Computed values

Within r²SCAN+rVV10, Zn₂TeSe (space group I-42d) is found to have a closest Zn–Se contact distance of 2.46 angstrom and a closest Zn–Te contact distance of 2.62 angstrom.
Within a fit to the RPA's screening (on r²SCAN's bands), CaHfO₃ (space group R3c) is found to have a screening parameter of 1.45 Å⁻¹.
Within r2SCAN meta-GGA, the a-BO₁.₀₉N₀.₂₇/GaN insulator-semiconductor interface (remark: a learned potential made the glass) is found to have a density of the dielectric of 1.680 g/cm3 and a high-frequency dielectric constant of the insulator of 2.234.
Within r²SCAN+rVV10, monolayer BiOBr stacked on monolayer MoSi₂N₄ is found to have an E_b of 15.58 meV/Å^2, an interlayer distance of 3.378 angstrom and an interfacial dipole step ΔV of 0.014 eV.
CoGeRuO₆ (space group P-31c) was studied in r²SCAN+U, where its zz component of the O electric-field-gradient tensor in its principal axis system equals -4.70 ×10²¹ V/m², its O-site field-gradient asymmetry parameter equals 0.28, its absolute value of eQV_zz/h at the oxygen nucleus equals 2.91 MHz and its highest-frequency O NQR line equals 0.861 MHz.
Within r²SCAN with HSE06 band edges, a holmium vacancy (V_Ho) in HoMoB₄ (space group Pbam) (in the growth that favours it most) (remark: further charges may be stable) is found to have a formation energy at the VBM for charge state -2 of 4.60 eV and a formation energy at the VBM for charge state -3 of 5.08 eV.
Na3HgAs (space group P21/m) was studied in r²SCAN+rVV10 shifted to the HSE06 gap, where its calculated absorption threshold measured from the band-gap energy equals 0.20 eV, its lowest photon energy with direct absorption coefficient α_dir ≥ 10 μm⁻¹ equals 1.23 eV, its α_dir(589 nm) equals 62 per μm and its ideal solar cell efficiency η (thickness L = 0.5 μm, direct absorption) equals 8.7 %.
MgHgSn₂As₄ (space group I-4) was studied in HSE06 hybrid DFT, where its calculated band gap equals 0.43 eV.
HfTaMo₄ (space group Cmmm) (on the lattice of TiTaMo4) was studied in r²SCAN+SOC, where its calculated band gap equals 0.00 eV.
LaZnInS₃ (space group Pnma) was studied in r2SCAN meta-GGA, where its absolute value of eQV_zz/h at the zinc nucleus equals 12.8 MHz, its highest-frequency Zn NQR line equals 3.51 MHz, its zz component of the In electric-field-gradient tensor in its principal axis system equals -2.57 ×10²¹ V/m², its In-site field-gradient asymmetry parameter equals 0.10, its absolute value of eQV_zz/h at the indium nucleus equals 48.0 MHz and its highest-frequency In NQR line equals 7.99 MHz.
Within r2SCAN meta-GGA, Hf2InP (space group R3m) is found to have a bare plasma frequency ω_pl of 3.70 eV, a root mean square (RMS) electron velocity on the Fermi surface of 5.08 ×10⁵ m/s, a λ × ρ_0 of 19.1 ×10⁻¹⁶ Ω m², a minimum plasma energy ħω_p of 3.20 eV, a ħω_p (max) of 3.93 eV and a ρ × λ (best axis) of 17.5 ×10⁻¹⁶ Ω m².
Cu₂CoF₆ (space group C2/m) was studied in HSE06 hybrid DFT, where its ε_inf equals 2.43, its n equals 1.56, its optical anisotropy Δn equals 0.111, its normal-incidence reflectivity from ε_∞ equals 0.048 and its electronic contribution to the polarizability equals 8.38 Å³ per formula unit.
KTaF₆ (space group R-3m) was studied in EV93, where its direction-averaged optical dielectric constant equals 2.103, its long-wavelength refractive index n_∞ averaged over polarisation directions equals 1.450 and its birefringence Δn (n_e − n_o) equals 0.017.
Ba₂CPNI₂ (space group Cm) was studied in TASK, where its median of the optical transition energies equals 8.210 eV.
Within r2SCAN meta-GGA, FeAsP (space group P2₁/c) is found to have a cell volume per atom of 13.8 Å3/atom.
SrAgGa₂Ge (space group Imm2) was studied in r2SCAN meta-GGA, where its average imaginary part of the interband relative permittivity (800–2500 nm) equals 23.
Within r2SCAN meta-GGA, LiZn₂InS₄ (space group I-42m) is found to have an in-plane (ab) hole effective mass of 0.93 m0 and an effective mass of holes in the c direction of 0.97 m0.
Li-natrolite (Li₂Al₂Si₃O₁₀·2H₂O) was studied in r2SCAN meta-GGA, where its root-mean-square displacement of lithium atoms along a at 298 K equals 0.137 angstrom, its rms displacement of Li along the b axis at 298 K equals 0.173 angstrom, its Li c-axis RMS displacement at 298 K equals 0.156 angstrom, its root-mean-square displacement of aluminum atoms along a at 298 K equals 0.089 angstrom, its rms displacement of Al along the b axis at 298 K equals 0.075 angstrom and its Al c-axis RMS displacement at 298 K equals 0.086 angstrom.
Within WC, AgCdGaTe₃(010) (space group Cm) (4.4 Å film) (remark: doubtful: it includes the strain energy of another functional's geometry) is found to have a surface energy σ of 0.27 J/m².
Within r2SCAN meta-GGA, CaMgNiH₄ (space group P2₁3) is found to have an electron effective mass m_n* (density of states) of 8.7 m0, an electron effective density of states (Nc) at 300 K of 6.4e+20 cm^-3, an energy separation to the next conduction band of 0.00 eV, an effective mass of a hole (m*_h) of 1.9 m0, a DOS effective mass m*_DOS (holes) of 10 m0 and a hole effective density of states (Nv) at 300 K of 8.1e+20 cm^-3.
A selenium vacancy (V_Se) in Cd₄TeSe₃ (space group R3m) (site 3a at 0 0 0.56) was studied in r²SCAN+rVV10 with HSE06 band edges (remark: further charges may be stable), where its (+2/0) charge transition level above the VBM equals 0.46 eV and its (+2/0) charge transition level below the CBM equals 0.45 eV.
Within r2SCAN meta-GGA, Sn₄ZrSTe₉ (space group Cm) is found to have an average DOS within approximately ±0.4 eV of the Fermi level of 0.418 states/eV per atom.
Within r2SCAN meta-GGA, Fe2Co2Ni3 (space group C2/m) is found to have a zz component of the Fe electric-field-gradient tensor in its principal axis system of 0.58 ×10²¹ V/m², a Fe-site field-gradient asymmetry parameter of 0.62, a zz component of the Co electric-field-gradient tensor in its principal axis system of 2.18 ×10²¹ V/m², a Co-site field-gradient asymmetry parameter of 0.30, an absolute value of eQV_zz/h at the cobalt nucleus of 22.1 MHz and a highest-frequency Co NQR line of 4.70 MHz.
Within r2SCAN meta-GGA, Ca2NiCu (space group Amm2) is found to have a DOS(E_F) of 0.41 per eV per atom.
Within r2SCAN meta-GGA, NbNi₇As₂ (space group I4/mmm) is found to have a ΔE_f of -0.21 eV per atom.
Within r²SCAN+U, CaCrF₆ (space group Fm-3m) is found to have a spin splitting between the valence band edges of 1.46 eV and a fully spin-polarised energy range at the bottom of the conduction band of 1.51 eV.
Within r2SCAN meta-GGA, Pd₈Al₂₁ (space group I4₁/a) is found to have a DOS(E_F) of 0.23 per eV per atom.
Within HSE06+SOC, holes in ZrCuSiP (space group P4/nmm) is found to have a Seebeck coefficient at 300 K and a carrier concentration of 1e+21 cm⁻³ of -12 μV/K.
Within r²SCAN+D3(BJ), HfSnS₄ (space group P2/m) is found to have a cell volume per atom of 22.9 Å3/atom.
Rb₄InHf₃SbO₁₂ (space group P3m1) was studied in r2SCAN meta-GGA, where its E_b (hydrogenic donor) equals 61.8 meV, its donor Bohr radius equals 8.4 angstrom and its ε_static (point-charge screening) equals 13.5.
Within r2SCAN meta-GGA, a calcium atom occupying a nickel lattice site (Ca_Ni) in rhombohedral perovskite LaNiO₃ (1 in 8) is found to have a unit-cell parameter a of 5.526 angstrom, a lattice constant c of 13.18 angstrom, a mean distance between the dopant and its 6 nearest neighbours of 2.149 angstrom and a relative change in mean atomic volume of 3.191 %.
Mg2Pd3Sb (space group P-3m1) (-2.4% biaxial strain in the (0001) plane) was studied in r2SCAN meta-GGA, where its softest optical mode frequency at q = 0 (negative if unstable) equals 78.11 cm-1.